Simulation summary

Task: estimate the PBEsol result for aluminum chloride (space group Pm3̄m).
Answer: unit cell volume (4 atoms) 99.75 Å³ and volume per atom 24.94 Å³

Q: What does PBE+D3(BJ) give for lead tetrafluoride (space group I4/mmm)?
A: The unit cell volume (10 atoms) is 153.7 Å³ and the volume per atom is 15.37 Å³.

Task: estimate the HSE06 result for LiMgAs (space group F-43m).
Answer: unit cell volume 234.2 Å³, number of formula units Z 4 and volume per atom 19.52 Å³

Q: What does r2SCAN+rVV10 give for Ag₂Pb₂US₆ (space group C2/m)?
A: The unit cell volume is 553.3 Å³, the number of atoms in the cell is 22 and the volume per atom is 25.15 Å³.

Task: estimate the r2SCAN+rVV10 result for Rb₃AuPb₄ (space group Pmmn).
Answer: unit cell volume (16 atoms) 637.4 Å³ and volume per atom 39.84 Å³

Q: What does vdW-DF-cx give for Al₃N₂Sb (space group P3m1)?
A: The unit cell volume (6 atoms) is 93.15 Å³.

Task: estimate the PBEsol result for LaScSb (space group I4/mmm).
Answer: unit cell volume (12 atoms) 332.1 Å³

Task: estimate the r²SCAN result for ferberite (iron tungstate).
Answer: unit cell volume (12 atoms) 131.8 Å³ and volume per atom 10.98 Å³